r2SCAN+rVV10 run on ordered InSe0.5S0.5 in P3m1 finished: mean net atomic charge of In from Bader analysis = 0.89 e, mean net atomic charge of Se from Bader analysis = -0.77 e, mean net atomic charge of S from Bader analysis = -1.01 e
r2SCAN+U run on Mg14NiFeO16 in P4/mmm finished: mean net atomic charge of Mg from Bader analysis = 1.74 e, mean net atomic charge of Ni from Bader analysis = 1.24 e, mean net atomic charge of Fe from Bader analysis = 1.39 e, mean net atomic charge of O from Bader analysis = -1.69 e
r2SCAN+rVV10 run on C12H24MgO2 in P-1 finished: mean net atomic charge of Mg from Bader analysis = 1.67 e, mean net atomic charge of H from Bader analysis = 0.00 e, mean net atomic charge of C from Bader analysis = 0.06 e, mean net atomic charge of O from Bader analysis = -1.17 e
r2SCAN run on Mg3Zn3Ga in C2/m finished: mean net atomic charge of Mg from Bader analysis = 1.51 e, mean net atomic charge of Zn from Bader analysis = -1.12 e, mean net atomic charge of Ga from Bader analysis = -1.17 e
r2SCAN run on Mn2Si in P-62m finished: mean net atomic charge of Mn from Bader analysis = 0.37 e, mean net atomic charge of Si from Bader analysis = -0.75 e
r2SCAN run on Ag2NiTi2S6 in P-31m finished: mean net atomic charge of Ag from Bader analysis = 0.53 e, mean net atomic charge of Ni from Bader analysis = 0.87 e, mean net atomic charge of Ti from Bader analysis = 1.86 e, mean net atomic charge of S from Bader analysis = -0.94 e
r2SCAN run on copper(I) bromide in P63/mmc finished: mean net atomic charge of Cu from Bader analysis = 0.50 e, mean net atomic charge of Br from Bader analysis = -0.50 e
r2SCAN run on Sr2Rh3Sn4 in Fmmm finished: mean net atomic charge of Sr from Bader analysis = 1.36 e, mean net atomic charge of Rh from Bader analysis = -0.84 e, mean net atomic charge of Sn from Bader analysis = -0.05 e
r2SCAN run on RuZn15 in P-6m2 finished: mean net atomic charge of Ru from Bader analysis = -0.63 e, mean net atomic charge of Zn from Bader analysis = 0.04 e
r2SCAN run on SrY12Ni6 in Im-3 finished: mean net atomic charge of Sr from Bader analysis = 0.69 e, mean net atomic charge of Y from Bader analysis = 0.93 e, mean net atomic charge of Ni from Bader analysis = -1.99 e
r2SCAN+rVV10 run on C12H30I4N2 in C2/m finished: mean net atomic charge of C from Bader analysis = 0.16 e, mean net atomic charge of H from Bader analysis = 0.06 e, mean net atomic charge of N from Bader analysis = -1.05 e, mean net atomic charge of I from Bader analysis = -0.37 e
r2SCAN run on RhPSe in P213 finished: mean net atomic charge of Rh from Bader analysis = 0.15 e, mean net atomic charge of P from Bader analysis = 0.10 e, mean net atomic charge of Se from Bader analysis = -0.25 e
r2SCAN run on NaAmW2O8 in I-4 finished: mean net atomic charge of Na from Bader analysis = 0.90 e, mean net atomic charge of Am from Bader analysis = 2.25 e, mean net atomic charge of W from Bader analysis = 3.00 e, mean net atomic charge of O from Bader analysis = -1.14 e
r2SCAN+rVV10 run on Cs2MgZnP2 in Ibam finished: mean net atomic charge of Cs from Bader analysis = 0.68 e, mean net atomic charge of Mg from Bader analysis = 1.61 e, mean net atomic charge of Zn from Bader analysis = 0.57 e, mean net atomic charge of P from Bader analysis = -1.77 e
r2SCAN run on Cu3Se4 in C2/m finished: mean net atomic charge of Cu from Bader analysis = 0.53 e, mean net atomic charge of Se from Bader analysis = -0.40 e
r2SCAN+rVV10 run on CsK2Cu3P2 in R-3m finished: mean net atomic charge of Cs from Bader analysis = 0.71 e, mean net atomic charge of K from Bader analysis = 0.76 e, mean net atomic charge of Cu from Bader analysis = 0.00 e, mean net atomic charge of P from Bader analysis = -1.11 e
r2SCAN+rVV10 run on Li4TlBr5 in P3m1 finished: mean net atomic charge of Li from Bader analysis = 0.90 e, mean net atomic charge of Tl from Bader analysis = 0.63 e, mean net atomic charge of Br from Bader analysis = -0.84 e
r2SCAN run on Pr5Sn3 in P63/mcm finished: mean net atomic charge of Pr from Bader analysis = 1.17 e, mean net atomic charge of Sn from Bader analysis = -1.92 e
r2SCAN run on Ba5RhPd in C2/c finished: mean net atomic charge of Ba from Bader analysis = 0.73 e, mean net atomic charge of Rh from Bader analysis = -1.88 e, mean net atomic charge of Pd from Bader analysis = -1.78 e
r2SCAN+U run on TlCaCrF6 in Imma finished: mean net atomic charge of Tl from Bader analysis = 0.91 e, mean net atomic charge of Ca from Bader analysis = 1.70 e, mean net atomic charge of Cr from Bader analysis = 2.05 e, mean net atomic charge of F from Bader analysis = -0.78 e
r2SCAN+U run on SrCaCoO4 in P-1 finished: mean net atomic charge of Sr from Bader analysis = 1.64 e, mean net atomic charge of Ca from Bader analysis = 1.58 e, mean net atomic charge of Co from Bader analysis = 1.65 e, mean net atomic charge of O from Bader analysis = -1.22 e
r2SCAN run on Ag2HgCdF8 in F222 finished: mean net atomic charge of Ag from Bader analysis = 1.28 e, mean net atomic charge of Hg from Bader analysis = 1.39 e, mean net atomic charge of Cd from Bader analysis = 1.55 e, mean net atomic charge of F from Bader analysis = -0.69 e
r2SCAN+rVV10 run on TlMnScSe3 in Cmcm finished: mean net atomic charge of Tl from Bader analysis = 0.61 e, mean net atomic charge of Mn from Bader analysis = 1.01 e, mean net atomic charge of Sc from Bader analysis = 1.79 e, mean net atomic charge of Se from Bader analysis = -1.14 e
r2SCAN run on ordered Sc0.125Al0.875N in Cm finished: mean net atomic charge of Sc from Bader analysis = 1.87 e, mean net atomic charge of Al from Bader analysis = 2.48 e, mean net atomic charge of N from Bader analysis = -2.41 e